First-principles data

Cs2Zr11NbTe8 [P4mm, no. 99] was studied in r²SCAN, where its unit cell volume (22 atoms) equals 673.0 Å³.